- TiMo (Fd-3m, no. 227): OFR2 volume of the conventional unit cell 250.5 Å³, number of formula units Z 8
- Zn3Ga (P2_1/m, no. 11): DFT-r2SCAN unit cell volume 124.8 Å³, number of atoms in the cell 8, volume per atom 15.60 Å³
- Zr2GaB (R-3m, no. 166): DFT-r2SCAN volume of the unit cell (hexagonal axes) 212.6 Å³, number of formula units Z 3
- Zn2O(CN2) (P-4m2, no. 115): r2SCAN+rVV10 unit-cell volume (Z = 2) 147.8 Å³
- Mg2YZn3 (P4/mmm, no. 123): PET-MAD-S 1.6 (machine-learned potential) volume of the conventional unit cell 114.8 Å³, number of formula units Z 1
- Mn2GaCrO6 (P1, no. 1): r2SCAN+U volume of the unit cell (Z = 1) 99.90 Å³
- BaSn5Te7 (Cmcm): r2SCAN+rVV10 unit-cell volume (52 atoms) 1727 Å³, volume per atom 33.22 Å³
- Pd3Se4 (R-3m): r2SCAN+rVV10 conventional cell volume (hexagonal axes) 409.1 Å³, number of atoms in the cell 21, volume per atom 19.48 Å³
- CdNi2Al (P4/mmm, no. 123): DFT-HSE06 unit cell volume (Z = 1) 53.16 Å³, volume per atom 13.29 Å³
- ScGa2 (P6/mmm, no. 191): MACE-MPA-0 (machine-learned potential) conventional cell volume (Z = 1) 53.60 Å³
- Pb2CuFeO4 (C2/c): DFT-r2SCAN unit cell volume (32 atoms) 466.2 Å³
- ZrAuAg (I4mm): AM05 conventional cell volume 109.2 Å³, number of atoms in the cell 6
- BiSe2 (bismuth diselenide) (Pa-3, no. 205): GFN1-xTB (tight binding) conventional cell volume 321.0 Å³, number of formula units Z 4
- AgPtO2 (Pmmm, no. 47): DFT-r2SCAN unit-cell volume (Z = 1) 56.28 Å³
- Ge2SiN4 (P21/m): DFT-PBEsol unit cell volume 166.6 Å³, number of atoms in the cell 14
- Ti6CN5 (C2/m, no. 12): DFT-PBEsol volume of the unit cell 225.6 Å³, number of atoms in the cell 24